DFT results

crystal & space group & system & functional & remark & result \\
\hline
YSiGe & P6/mmm & 3 + 3 superlattice & r²SCAN & doubtful & DOS near EF (about ±0.4 eV) 0.503 states/eV per atom \\
Ca2Co3O8 & C2/m, No. 12 & - & PBEsol & - & DOS near EF (about ±0.4 eV) 0.534 states/eV per atom; spin polarization around the Fermi energy -60.75 %; maximum local spin moment 0.738 μB \\
B2 IrAl & - & scandium-for-iridium substitution (ScIr), 3.12% Sc doping & TM & - & DOS near EF (about ±0.4 eV) 0.361 states/eV per atom \\
Y4AsSe3 & Pm-3m & Lu substituting for Y (next to 2 As and 4 Se), 1 in 16 & rev-vdW-DF2 & - & DOS near EF (about ±0.4 eV) 0.435 states/eV per atom \\
delta′-Ti2N & I41/amd & La substituting for Ti, 1 in 20 & LDA & - & DOS near EF (about ±0.4 eV) 0.586 states/eV per atom \\
Ge5Si2C & Cm, No. 8 & - & r²SCAN+rVV10 & - & DOS near EF (about ±0.4 eV) 0.054 states/eV per atom \\
dinickel germanide (Ni2Ge) & P6_3/mmc, No. 194 & gallium-for-nickel substitution (GaNi) (11-fold site), 1/24 substitution & HSEsol & - & DOS near EF (about ±0.4 eV) 0.351 states/eV per atom \\
Co2PtAl3 & P4/mmm, No. 123 & - & r²SCAN-L & - & DOS near EF (about ±0.4 eV) 0.397 states/eV per atom \\
Zr5FeSb3 & P63/mcm & - & PBEsol & - & DOS near EF (about ±0.4 eV) 0.723 states/eV per atom; spin polarization around the Fermi energy -5.18 %; maximum local spin moment 1.261 μB \\
HfNb4N5 & I4/m, No. 87 & - & r²SCAN+SOC & - & DOS near EF (about ±0.4 eV) 0.307 states/eV per atom \\
Hf3Zn3N & Fd-3m, No. 227 & iron-for-zinc substitution (FeZn) (6-fold site), 1/12 substitution & r²SCAN & doubtful & DOS near EF (about ±0.4 eV) 0.541 states/eV per atom; maximum local spin moment 2.730 μB \\
CdTa3B8 & P6/mmm, No. 191 & - & r²SCAN & doubtful: it relaxed to a cell whose proportions differ from the given one's by over 8% & DOS near EF (about ±0.4 eV) 0.237 states/eV per atom \\